First-principles data

cubic SrPdAg4 (space group F-43m)
functional: DFT (r2SCAN)
nearest neighbours (Ag–Ag): 2.76 Å
nearest neighbours (Pd–Ag): 3.25 Å
nearest neighbours (Sr–Ag): 3.25 Å

HfSn3S6Se2 (space group R-3m)
functional: DFT (r2SCAN)
lowest optical phonon at the zone centre (negative if imaginary): 42.22 cm⁻¹
mean lattice thermal conductivity at 300 K: 3.401 W/(m K)
lattice thermal conductivity along the c axis at 300 K: 4.272 W/(m K)
mean lattice thermal conductivity at 300 K with a single isotope of each element: 3.431 W/(m K)

t-ZrO2, +3% shear deformation between [100] and [001]
functional: hybrid DFT (HSE06)
theoretical smallest direct gap: 5.783 eV
experiment: ZrO2 (tetragonal, P42/nmc): smallest direct gap = 5.87 eV (film, nanostructure, 5 nm layers in Al2O3 nanolaminate, Al2O3 absorption subtracted, optical transmission and reflection)

orthorhombic Ca2ZnSb2 (space group Cmc2_1)
functional: HSE06 + spin-orbit coupling
undoped Seebeck coefficient (a, 300 K): -684 μV/K
undoped Seebeck coefficient (a, 600 K): -375 μV/K
undoped Seebeck coefficient (a, 900 K): -274 μV/K
undoped Seebeck coefficient (b, 900 K): 192 μV/K

orthorhombic Zr2Be2Zn (space group Cmmm)
functional: DFT (r2SCAN)
plasma frequency: 3.83 eV
rms Fermi velocity: 4.22 ×10⁵ m/s
resistivity times mean free path: 14.5 ×10⁻¹⁶ Ω m²
lowest plasma frequency: 3.67 eV
highest plasma frequency: 4.02 eV
resistivity times mean free path along best axis: 13.8 ×10⁻¹⁶ Ω m²

rhombohedral BaHfSb2 (space group R-3m)
functional: r²SCAN+rVV10
reflectance (450 nm): 38 %
reflectance (550 nm): 34 %
reflectance (633 nm): 42 %
reflectance (650 nm): 43 %

orthorhombic ScNb2C3 (space group Pnma)
functional: DFT (r2SCAN)
elastic constant (C11): 521 GPa
elastic constant (C12): 120 GPa
elastic constant (C13): 152 GPa
elastic constant (C22): 563 GPa
elastic constant (C23): 117 GPa
elastic constant (C33): 529 GPa

V3Si (100)/SrO (100)
functional: r²SCAN+rVV10
shortest distance across: 1.89 Å
interface dipole: 2.45 eV